LaNi₂Al [No. 51] by r2SCAN -> perceptual lightness L* 78, color coordinate a* 1, color parameter b* 1, C*ab 1
Ca₂PdAlO₆ [No. 14] by r2SCAN -> perceptual lightness L* 58, color coordinate a* -1, color parameter b* -9, C*ab 9
Sc6NS2 [P21/c] by r2SCAN -> perceptual lightness L* 71, color coordinate a* 0.00, color parameter b* 6, C*ab 6
Sr₃Pt₃Zn₂ [No. 63] by r2SCAN -> perceptual lightness L* 75, color coordinate a* 1, color parameter b* 7, C*ab 7
Y₃Pt₂Sn₄ [No. 12] by r2SCAN -> perceptual lightness L* 73, color coordinate a* 2, color parameter b* 1, C*ab 2
LaZnBi₂ [No. 129] by r²SCAN+rVV10 -> perceptual lightness L* 81, color coordinate a* -1, color parameter b* 2, C*ab 2
Sr8PtN4 [R-3m] by r²SCAN+rVV10 -> perceptual lightness L* 58, color coordinate a* 4, color parameter b* -4, C*ab 5
Hf4Ir7Ge6 [Im-3m] by r2SCAN -> perceptual lightness L* 76, color coordinate a* -2, color parameter b* -4, C*ab 5